Simulation summary

| Crystal | Space group | Case | Method | Result |
|---|---|---|---|---|
| Fe1 Li4 O12 Sb1 W2 | P1 | - | HSE06 | calculated SOC-corrected band gap 3.31 eV |
| Ca2 Hg2 O12 Ti3 Zr1 | P21/c | - | r²SCAN | calculated SOC-corrected band gap 2.65 eV |
| Hf1 Pd1 Rh1 Sc1 | F-43m | - | r²SCAN | calculated SOC-corrected band gap 0.00 eV |
| BaxSr1−xO (x = 0.892) | Fm-3m | randomly substituted solid solution | HSE06 | calculated SOC-corrected band gap 3.39 eV; calculated E_g bowing factor 0.64 eV |
| MgSixGe1−xP2 (x = 0.125) | I-42d | randomly substituted solid solution | HSE06 | calculated SOC-corrected band gap 2.09 eV; calculated E_g bowing factor 0.06 eV |
| Rh2 Se6 Tl2 U1 | C2/m | - | r2SCAN+rVV10 | calculated SOC-corrected band gap 0.00 eV |
| Cu2ZnSi0.625Sn0.375S4 | Pmn21 | randomly substituted solid solution | HSE06 | calculated SOC-corrected band gap 1.90 eV; calculated E_g bowing factor 0.96 eV |
| Pd12Al3Sb | P4/mmm | - | r²SCAN | calculated SOC-corrected band gap 0.00 eV |